DFT (r2SCAN) predicts that CaMg2F6 (C2/m) (at 600 K) has a third-order force as a percentage of the second-order force for classical thermal displacements of 26, a 100 × τ$_{4ph}$⁻¹/τ$_{total}$⁻¹ for heat-carrying modes of 22 and a percentage of κ$_{lat}$ carried by phonon coherences of 29.
DFT (r2SCAN) predicts that AlMgLa$_3$S$_7$ (P6$_3$) (600 K) has a third-order force as a percentage of the second-order force for classical thermal displacements of 24, a 100 × τ$_{4ph}$⁻¹/τ$_{total}$⁻¹ for heat-carrying modes of 10 and a percentage of κ$_{lat}$ carried by phonon coherences of 25.
DFT (r2SCAN) predicts that TaCu$_2$AgS$_4$ (P$\bar{4}$2m) (300 K) has a third-order force as a percentage of the second-order force for classical thermal displacements of 19, a 100 × τ$_{4ph}$⁻¹/τ$_{total}$⁻¹ for heat-carrying modes of 19 and a percentage of κ$_{lat}$ carried by phonon coherences of 2.
DFT (r2SCAN) gives Y$_3$Sb$_5$O$_{12}$ (I$\bar{4}$3m) (300 K) a third-order force as a percentage of the second-order force for classical thermal displacements of 15 and a percentage of κ$_{lat}$ carried by phonon coherences of 33.
r2SCAN+U predicts that GaMnCaSrO$_5$ (C2) (300 K) has a third-order force as a percentage of the second-order force for classical thermal displacements of 17, a 100 × τ$_{4ph}$⁻¹/τ$_{total}$⁻¹ for heat-carrying modes of 6 and a percentage of κ$_{lat}$ carried by phonon coherences of 16.
DFT (r2SCAN) predicts that Ga$_2$ZnS$_4$ (P$\bar{4}$2m) (600 K) has a third-order force as a percentage of the second-order force for classical thermal displacements of 25, a 100 × τ$_{4ph}$⁻¹/τ$_{total}$⁻¹ for heat-carrying modes of 14 and a percentage of κ$_{lat}$ carried by phonon coherences of 2.
r2SCAN+U predicts that Ni$_7$Sr$_9$O$_{21}$ (R$\bar{3}$c) (300 K) has a third-order force as a percentage of the second-order force for classical thermal displacements of 15, a 100 × τ$_{4ph}$⁻¹/τ$_{total}$⁻¹ for heat-carrying modes of 8 and a percentage of κ$_{lat}$ carried by phonon coherences of 44.
DFT (r2SCAN) gives AlYTeO$_6$ (P$\bar{3}$1c) (300 K) a third-order force as a percentage of the second-order force for classical thermal displacements of 12, a 100 × τ$_{4ph}$⁻¹/τ$_{total}$⁻¹ for heat-carrying modes of 2 and a percentage of κ$_{lat}$ carried by phonon coherences of 3.
DFT (r2SCAN) predicts that CeMg2H7 (P41212, No. 92) (at 300 kelvin) has a third-order force as a percentage of the second-order force for classical thermal displacements of 20, a 100 × τ$_{4ph}$⁻¹/τ$_{total}$⁻¹ for heat-carrying modes of 4 and a percentage of κ$_{lat}$ carried by phonon coherences of 8.
DFT (r2SCAN) gives Fe$_2$Zr$_3$Sc$_2$ (C2/m) (300 K) a third-order force as a percentage of the second-order force for classical thermal displacements of 15, a 100 × τ$_{4ph}$⁻¹/τ$_{total}$⁻¹ for heat-carrying modes of 3 and a percentage of κ$_{lat}$ carried by phonon coherences of 3.
r2SCAN+rVV10 predicts that In$_4$HgP$_4$S (R3m) (600 K) has a third-order force as a percentage of the second-order force for classical thermal displacements of 26, a 100 × τ$_{4ph}$⁻¹/τ$_{total}$⁻¹ for heat-carrying modes of 37 and a percentage of κ$_{lat}$ carried by phonon coherences of 5.
DFT (r2SCAN) predicts that RuAlBa$_2$O$_6$ (Fm$\bar{3}$m) (600 K) has a third-order force as a percentage of the second-order force for classical thermal displacements of 23, a 100 × τ$_{4ph}$⁻¹/τ$_{total}$⁻¹ for heat-carrying modes of 10 and a percentage of κ$_{lat}$ carried by phonon coherences of 15.
r2SCAN+rVV10 predicts that ZrSiTe4 (Cmc21) (at 300 K) has a third-order force as a percentage of the second-order force for classical thermal displacements of 18, a 100 × τ$_{4ph}$⁻¹/τ$_{total}$⁻¹ for heat-carrying modes of 4 and a percentage of κ$_{lat}$ carried by phonon coherences of 1.
DFT (r2SCAN) predicts that HfB$_{12}$ (Fm$\bar{3}$m) (300 K) has a third-order force as a percentage of the second-order force for classical thermal displacements of 14, a 100 × τ$_{4ph}$⁻¹/τ$_{total}$⁻¹ for heat-carrying modes of 11 and a percentage of κ$_{lat}$ carried by phonon coherences of 11.
DFT (r2SCAN) predicts that AlCaAsO (P6$_3$mc) (600 K) has a third-order force as a percentage of the second-order force for classical thermal displacements of 25, a 100 × τ$_{4ph}$⁻¹/τ$_{total}$⁻¹ for heat-carrying modes of 14 and a percentage of κ$_{lat}$ carried by phonon coherences of 4.
r2SCAN+U predicts that Ba$_2$MnP$_2$O$_8$ (P2$_1$/c) (300 K) has a third-order force as a percentage of the second-order force for classical thermal displacements of 14.